Calculated properties

r²SCAN gives B2 Bi1 Ti5 [No. 140] a convex hull distance ΔE_hull of 88 meV atom⁻¹, a cohesive energy of the solid of 5.21 eV atom⁻¹, a total density of states (TDOS) at EF of 0.89 per eV per atom, a γ_bare of 16.88 mJ/(mol K²), a ρ_calc of 6.44 g/cc and a formation energy with SOC of -0.442 eV atom⁻¹. r²SCAN predicts that Nb2V3Mn [P63/mmc] has a convex hull distance ΔE_hull of 16 meV atom⁻¹, a cohesive energy of the solid of 5.11 eV atom⁻¹, a total density of states (TDOS) at EF of 0.51 per eV per atom, a γ_bare of 7.20 mJ/(mol K²) and a ρ_calc of 7.40 g/cc. r²SCAN predicts that In3 Ti4 Zr2 [No. 12] has a convex hull distance ΔE_hull of 82 meV atom⁻¹, a cohesive energy of the solid of 4.35 eV atom⁻¹, a total density of states (TDOS) at EF of 0.59 per eV per atom, a γ_bare of 12.51 mJ/(mol K²) and a ρ_calc of 6.58 g/cc. r²SCAN gives Al4 Ga1 Pd3 Sr2 [No. 115] a convex hull distance ΔE_hull of 68 meV atom⁻¹, a cohesive energy of the solid of 3.98 eV atom⁻¹, a total density of states (TDOS) at EF of 0.57 per eV per atom, a γ_bare of 13.6 mJ/(mol K²) and a ρ_calc of 5.50 g/cc. r²SCAN predicts that Al1 Mn3 Pd12 [No. 123] has a convex hull distance ΔE_hull of 16 meV atom⁻¹, a cohesive energy of the solid of 4.33 eV atom⁻¹, a total density of states (TDOS) at EF of 0.86 per eV per atom, a γ_bare of 32.3 mJ/(mol K²) and a ρ_calc of 10.33 g/cc. r²SCAN predicts that In5 Ir1 Rh4 [No. 123] has a convex hull distance ΔE_hull of 16 meV atom⁻¹, a cohesive energy of the solid of 4.53 eV atom⁻¹, a total density of states (TDOS) at EF of 0.30 per eV per atom, a γ_bare of 7.2 mJ/(mol K²), a ρ_calc of 11.85 g/cc and a formation energy with SOC of -0.440 eV atom⁻¹. r²SCAN gives Co1 Mo1 Nb6 [No. 139] a convex hull distance ΔE_hull of 44 meV atom⁻¹, a cohesive energy of the solid of 6.15 eV atom⁻¹, a total density of states (TDOS) at EF of 0.68 per eV per atom, a γ_bare of 12.80 mJ/(mol K²) and a ρ_calc of 8.76 g/cc. r²SCAN predicts that Ca4 Cu2 Mg3 [No. 12] has a convex hull distance ΔE_hull of 42 meV atom⁻¹, a cohesive energy of the solid of 2.43 eV atom⁻¹, a total density of states (TDOS) at EF of 0.64 per eV per atom, a γ_bare of 13.59 mJ/(mol K²) and a ρ_calc of 2.37 g/cc. r²SCAN predicts that Fe3 Pt7 [No. 12] has a convex hull distance ΔE_hull of 39 meV atom⁻¹, a cohesive energy of the solid of 5.64 eV atom⁻¹, a total density of states (TDOS) at EF of 0.54 per eV per atom, a γ_bare of 12.8 mJ/(mol K²), a ρ_calc of 17.46 g/cc and a formation energy with SOC of -0.251 eV atom⁻¹. r2SCAN+rVV10 gives Ge6 Sn1 Te8 [No. 148] a convex hull distance ΔE_hull of 87 meV atom⁻¹, a cohesive energy of the solid of 3.20 eV atom⁻¹, a total density of states (TDOS) at EF of 0.08 per eV per atom, a γ_bare of 2.7 mJ/(mol K²), a ρ_calc of 5.64 g/cc and a formation energy with SOC of -0.007 eV atom⁻¹. r²SCAN predicts that Sc3MgCu4 [R-3m] has a convex hull distance ΔE_hull of 8 meV atom⁻¹, a cohesive energy of the solid of 3.90 eV atom⁻¹, a total density of states (TDOS) at EF of 0.53 per eV per atom, a γ_bare of 9.92 mJ/(mol K²) and a ρ_calc of 5.19 g/cc. r²SCAN gives Am7 O12 [No. 148] a convex hull distance ΔE_hull of 0.0 meV atom⁻¹, a cohesive energy of the solid of 5.84 eV atom⁻¹, a total density of states (TDOS) at EF of 0.39 per eV per atom, a γ_bare of 17.3 mJ/(mol K²), a ρ_calc of 11.07 g/cc and a formation energy with SOC of -3.301 eV atom⁻¹. r²SCAN predicts that Ba5 Pt2 Zn5 [No. 12] has a convex hull distance ΔE_hull of 59 meV atom⁻¹, a cohesive energy of the solid of 2.84 eV atom⁻¹, a total density of states (TDOS) at EF of 0.67 per eV per atom, a γ_bare of 19.1 mJ/(mol K²), a ρ_calc of 6.22 g/cc and a formation energy with SOC of -0.420 eV atom⁻¹. r²SCAN predicts that CaThGa3 [Cmcm] has a convex hull distance ΔE_hull of 0.0 meV atom⁻¹, a cohesive energy of the solid of 3.97 eV atom⁻¹, a total density of states (TDOS) at EF of 0.41 per eV per atom, a γ_bare of 4.80 mJ/(mol K²), a ρ_calc of 6.75 g/cc and a formation energy with SOC of -0.667 eV atom⁻¹. r²SCAN gives SrYNi2Si4 [Amm2] a convex hull distance ΔE_hull of 34 meV atom⁻¹, a cohesive energy of the solid of 4.93 eV atom⁻¹, a total density of states (TDOS) at EF of 0.35 per eV per atom, a γ_bare of 6.56 mJ/(mol K²) and a ρ_calc of 4.92 g/cc. r²SCAN predicts that Fe1 Ge2 Rh1 Yb1 [No. 119] has a convex hull distance ΔE_hull of 30 meV atom⁻¹, a cohesive energy of the solid of 4.59 eV atom⁻¹, a total density of states (TDOS) at EF of 0.56 per eV per atom, a γ_bare of 6.65 mJ/(mol K²), a ρ_calc of 9.28 g/cc and a formation energy with SOC of -0.619 eV atom⁻¹. r²SCAN predicts that Al1 V1 Zn2 [No. 123] has a convex hull distance ΔE_hull of 0.0 meV atom⁻¹, a cohesive energy of the solid of 3.00 eV atom⁻¹, a total density of states (TDOS) at EF of 0.26 per eV per atom, a γ_bare of 2.44 mJ/(mol K²) and a ρ_calc of 6.24 g/cc. r²SCAN predicts that Sc3Cu [Immm] has a convex hull distance ΔE_hull of 72 meV atom⁻¹, a cohesive energy of the solid of 4.08 eV atom⁻¹, a total density of states (TDOS) at EF of 0.92 per eV per atom, a γ_bare of 8.68 mJ/(mol K²) and a ρ_calc of 3.96 g/cc. r²SCAN gives Hf1 P1 Ti1 [No. 189] a convex hull distance ΔE_hull of 35 meV atom⁻¹, a cohesive energy of the solid of 5.99 eV atom⁻¹, a total density of states (TDOS) at EF of 0.71 per eV per atom, a γ_bare of 5.04 mJ/(mol K²), a ρ_calc of 8.91 g/cc and a formation energy with SOC of -1.178 eV atom⁻¹. r²SCAN gives TiNiIn5 [P4/mmm] a convex hull distance ΔE_hull of 92 meV atom⁻¹, a cohesive energy of the solid of 3.17 eV atom⁻¹, a total density of states (TDOS) at EF of 0.33 per eV per atom, a γ_bare of 5.39 mJ/(mol K²) and a ρ_calc of 7.88 g/cc. r²SCAN predicts that Co1 Ni2 Rh1 [No. 40] has a convex hull distance ΔE_hull of 2 meV atom⁻¹, a cohesive energy of the solid of 4.88 eV atom⁻¹, a total density of states (TDOS) at EF of 0.94 per eV per atom, a γ_bare of 8.84 mJ/(mol K²) and a ρ_calc of 10.03 g/cc. r²SCAN predicts that SrZn2In [Pmma] has a convex hull distance ΔE_hull of 47 meV atom⁻¹, a cohesive energy of the solid of 2.14 eV atom⁻¹, a total density of states (TDOS) at EF of 0.42 per eV per atom, a γ_bare of 3.96 mJ/(mol K²) and a ρ_calc of 5.98 g/cc. r²SCAN gives Mg5 Sc1 [No. 65] a convex hull distance ΔE_hull of 8 meV atom⁻¹, a cohesive energy of the solid of 2.11 eV atom⁻¹, a total density of states (TDOS) at EF of 0.53 per eV per atom, a γ_bare of 7.50 mJ/(mol K²) and a ρ_calc of 2.02 g/cc. r²SCAN predicts that Y5IrIn2 [Pnma] has a convex hull distance ΔE_hull of 0.0 meV atom⁻¹, a cohesive energy of the solid of 4.73 eV atom⁻¹, a total density of states (TDOS) at EF of 0.53 per eV per atom, a γ_bare of 10.00 mJ/(mol K²), a ρ_calc of 6.59 g/cc and a formation energy with SOC of -0.660 eV atom⁻¹.